Computed values

compound & symmetry & method & result \\
\hline
Ta-Ni-Al compound TaNi2Al5 & I4/mmm, tetragonal & PBEsol+DMFT & Sommerfeld parameter γ 5.128 mJ/(mol K²) \\
PtCoSbO6 & P-31c, trigonal & r2SCAN+U & formation energy relative to the convex hull 94 meV per atom; Fermi-level density of states 0.34 per eV per atom; bare linear specific-heat coefficient γ_b 7.20 mJ/(mol K²); density 7.81 g/cm3; formation enthalpy with spin-orbit coupling -1.142 eV atom⁻¹ \\